First-principles data

PBE+U gives SrInCoO4 (P-6) a cell volume V of 267.5 Å³, a number of atoms in the cell of 21 and a volume per atom of 12.74 Å³. r2SCAN+rVV10 gives Ag(HF2)F3 (P-1) a cell volume V (7 atoms) of 83.44 Å³. GGA-PBEsol gives Li4IrAuIn2 intermetallic (P-6m2) a cell volume V (8 atoms) of 141.2 Å³ and a volume per atom of 17.66 Å³. HSE gives LaPbO (lanthanum lead oxide) (P4/nmm) a cell volume V of 144.9 Å³ and a number of atoms in the cell of 6. r²SCAN gives rock-salt ScAs (Fm-3m) a cell volume V of 164.1 Å³ and a number of atoms in the cell of 8. r²SCAN predicts that CsNaCuS3 (cesium sodium copper sulfide) (C2/m) has a cell volume V (24 atoms) of 548.4 Å³ and a volume per atom of 22.85 Å³. r2SCAN+rVV10 gives CdSn intermetallic (Pm-3m) a cell volume V (Z = 1) of 49.47 Å³. PBE+U gives Ba2NiO3F (P4/nmm) a cell volume V of 222.9 Å³ and a number of atoms in the cell of 14. MACE-MPA-0 (machine-learned potential) gives Hf3Si2 (hafnium silicide) (P4/mbm) a cell volume V of 178.8 Å³, a number of formula units Z of 2 and a volume per atom of 17.88 Å³. PBE+D3(BJ) predicts that H3InO3 (P21/c) has a cell volume V (28 atoms) of 267.7 Å³. r²SCAN gives YCoIn2 intermetallic (C2/m) a cell volume V of 1382 Å³ and a number of formula units Z of 16. GGA-PBEsol gives CoNi4Cu5 (C2/m) a cell volume V (20 atoms) of 216.5 Å³. PET-OMat-S (machine-learned potential) gives LaMnPb2 (I4/mmm) (remark: not the ground state) a cell volume V (Z = 4) of 443.9 Å³. HSE12s predicts that MgMnO2 (magnesium manganese oxide) (P4/mmm) (remark: not the ground state) has a cell volume V of 40.51 Å³ and a number of atoms in the cell of 4. r²SCAN gives CaRuCuGe2 (calcium ruthenium copper germanide) (I-4m2) a cell volume V of 175.6 Å³ and a number of atoms in the cell of 10. PET-OMat-S+D3(BJ) (machine-learned potential) gives KNa2Au3SbP (R3m) a cell volume V (hexagonal axes, 24 atoms) of 573.7 Å³.